Calculated properties

With r2SCAN meta-GGA, we obtain for Au1 Cu6 Pd1 (space group P-6m2) a mean Bader charge on palladium atoms of -0.40 e, a mean Bader charge on copper atoms of 0.16 e and a mean Bader charge on gold atoms of -0.55 e.

With r2SCAN+rVV10, we obtain for C12H17Cl2N2O3Re (space group P1) a mean Bader charge on nitrogen atoms of -1.21 e, a mean Bader charge on hydrogen atoms of 0.08 e, a mean Bader charge on rhenium atoms of 2.23 e, a mean Bader charge on carbon atoms of 0.27 e, a mean Bader charge on oxygen atoms of -1.08 e and a mean Bader charge on chlorine atoms of -0.59 e.

Calculations on F6 Li1 Np1 Tl1 (space group P-31c) with r2SCAN+U yield a mean Bader charge on lithium atoms of 0.92 e, a mean Bader charge on thallium atoms of 0.92 e, a mean Bader charge on neptunium atoms of 2.77 e and a mean Bader charge on fluorine atoms of -0.77 e.

Calculations on NaInHfCl6 (space group P-31c) with r2SCAN+rVV10 yield a mean Bader charge on sodium atoms of 0.88 e, a mean Bader charge on indium atoms of 0.86 e, a mean Bader charge on hafnium atoms of 2.50 e and a mean Bader charge on chlorine atoms of -0.71 e.

Calculations on Hf8CN4 (space group R-3m) with r2SCAN meta-GGA yield a mean Bader charge on hafnium atoms of 1.30 e, a mean Bader charge on carbon atoms of -2.44 e and a mean Bader charge on nitrogen atoms of -2.00 e.

Calculations on Cr1 Mo6 W1 (space group P4/mmm) with r2SCAN meta-GGA yield a mean Bader charge on tungsten atoms of -0.18 e, a mean Bader charge on molybdenum atoms of -0.02 e and a mean Bader charge on chromium atoms of 0.27 e.

With r2SCAN+rVV10, we obtain for C4H16Cl4N2O2Pd (space group P2_1/c) a mean Bader charge on nitrogen atoms of -1.12 e, a mean Bader charge on hydrogen atoms of 0.32 e, a mean Bader charge on palladium atoms of 0.65 e, a mean Bader charge on carbon atoms of 0.28 e, a mean Bader charge on oxygen atoms of -1.22 e and a mean Bader charge on chlorine atoms of -0.56 e.

Calculations on Fe3 Na1 O5 (space group Pnnm) with r2SCAN+U yield a mean Bader charge on sodium atoms of 0.88 e, a mean Bader charge on iron atoms of 1.87 e and a mean Bader charge on oxygen atoms of -1.30 e.

Calculations on C24H34N4O6 (space group P-1) with r2SCAN+rVV10 yield a mean Bader charge on carbon atoms of 0.39 e, a mean Bader charge on hydrogen atoms of 0.10 e, a mean Bader charge on oxygen atoms of -1.25 e and a mean Bader charge on nitrogen atoms of -1.35 e.

With r2SCAN meta-GGA, we obtain for Y11Co4Ga9 (space group Cmmm) a mean Bader charge on yttrium atoms of 1.45 e, a mean Bader charge on cobalt atoms of -1.26 e and a mean Bader charge on gallium atoms of -1.21 e.

Calculations on Cu6 La2 P3 (space group P-62m) with r2SCAN meta-GGA yield a mean Bader charge on lanthanum atoms of 1.55 e, a mean Bader charge on copper atoms of 0.03 e and a mean Bader charge on phosphorus atoms of -1.09 e.

With r2SCAN meta-GGA, we obtain for Sc3Ni7Cu2 (space group R-3m) a mean Bader charge on scandium atoms of 1.57 e, a mean Bader charge on nickel atoms of -0.58 e and a mean Bader charge on copper atoms of -0.32 e.

Calculations on Ir1 Mo1 Nb14 (space group P4/mmm) with r2SCAN meta-GGA yield a mean Bader charge on niobium atoms of 0.19 e, a mean Bader charge on molybdenum atoms of -0.70 e and a mean Bader charge on iridium atoms of -1.96 e.

Calculations on Fe2 O24 P6 Ti1 V3 (space group P1) with r2SCAN+U yield a mean Bader charge on iron atoms of 1.58 e, a mean Bader charge on titanium atoms of 2.48 e, a mean Bader charge on vanadium atoms of 2.16 e, a mean Bader charge on phosphorus atoms of 3.90 e and a mean Bader charge on oxygen atoms of -1.48 e.

With r2SCAN meta-GGA, we obtain for Cu1 Mg1 Rh2 (space group P4/mmm) a mean Bader charge on magnesium atoms of 1.60 e, a mean Bader charge on rhodium atoms of -0.83 e and a mean Bader charge on copper atoms of 0.07 e.

Calculations on Sr2Mg6Zn (space group C2/m) with r2SCAN meta-GGA yield a mean Bader charge on strontium atoms of 1.22 e, a mean Bader charge on magnesium atoms of -0.03 e and a mean Bader charge on zinc atoms of -2.29 e.

Calculations on In1 Mg1 Pt2 (space group Pmm2) with r2SCAN meta-GGA yield a mean Bader charge on magnesium atoms of 1.63 e, a mean Bader charge on platinum atoms of -1.25 e and a mean Bader charge on indium atoms of 0.86 e.

With r2SCAN+rVV10, we obtain for O4 Pu1 Rb4 (space group C2/m) a mean Bader charge on rubidium atoms of 0.68 e, a mean Bader charge on plutonium atoms of 2.46 e and a mean Bader charge on oxygen atoms of -1.24 e.

Calculations on Al5 Pd1 Ti4 (space group P4/mmm) with r2SCAN meta-GGA yield a mean Bader charge on titanium atoms of 0.77 e, a mean Bader charge on palladium atoms of -1.78 e and a mean Bader charge on aluminum atoms of -0.26 e.

Calculations on La2 Pt6 Sb1 Si1 (space group Pmmn) with r2SCAN meta-GGA yield a mean Bader charge on lanthanum atoms of 1.76 e, a mean Bader charge on platinum atoms of -0.88 e, a mean Bader charge on silicon atoms of 1.42 e and a mean Bader charge on antimony atoms of 0.31 e.

With r2SCAN+U, we obtain for Cr2 K1 O4 (space group P2/m) a mean Bader charge on potassium atoms of 0.87 e, a mean Bader charge on chromium atoms of 1.94 e and a mean Bader charge on oxygen atoms of -1.19 e.

Calculations on Sc3CoPt2 (space group Cmmm) with r2SCAN meta-GGA yield a mean Bader charge on scandium atoms of 1.60 e, a mean Bader charge on cobalt atoms of -1.13 e and a mean Bader charge on platinum atoms of -1.84 e.

Calculations on Au1 F6 Mg1 (space group C2/c) with r2SCAN meta-GGA yield a mean Bader charge on magnesium atoms of 1.80 e, a mean Bader charge on gold atoms of 1.96 e and a mean Bader charge on fluorine atoms of -0.63 e.

With r2SCAN+rVV10, we obtain for BaThS3 (space group Pnma) a mean Bader charge on barium atoms of 1.48 e, a mean Bader charge on thorium atoms of 2.37 e and a mean Bader charge on sulfur atoms of -1.28 e.